Within r²SCAN+U+rVV10, monoclinic MnTl4I7 (P21/m) is found to have a band centre from the Fermi level (filled shells, I 5p) of -1.95 eV.
monoclinic ScLa2CaTe4 (P2/m) was studied in r²SCAN+rVV10, where its band centre from the Fermi level (filled shells, Te 5s) equals -12.38 eV, its electrons per atom (filled shells, Te 5p) equals 4.7 and its band centre from the Fermi level (filled shells, Te 5p) equals -4.07 eV.
Within r²SCAN+rVV10, tetragonal Ga2CuTe4 (P-42m) is found to have a band centre from the Fermi level (filled shells, Te 5s) of -11.07 eV, an electrons per atom (filled shells, Te 5p) of 4.3 and a band centre from the Fermi level (filled shells, Te 5p) of -2.59 eV.
tetragonal Ni3CrLa2As4 (P-4m2) was studied in r2SCAN, where its band centre from the Fermi level (filled shells, Ni 3d) equals -2.10 eV, its electrons per atom (filled shells, As 4s) equals 1.6, its band centre from the Fermi level (filled shells, As 4s) equals -11.72 eV, its electrons per atom (filled shells, As 4p) equals 3.7 and its band centre from the Fermi level (filled shells, As 4p) equals -4.03 eV.